ordered K<sub>0.5</sub>Na<sub>0.5</sub>AlBr<sub>4</sub> in R-3, no. 148; r2SCAN+rVV10; volume: 31.1 Å³ per atom
BaPF<sub>7</sub> in P-1, no. 2, V<sub>F</sub> defect, on the 2i (0.28, 0.59, 0.59) site; DD-RSH-CAM; transition level above valence band (+1/-1): 8.50 eV; transition level below conduction band (+1/-1): 4.30 eV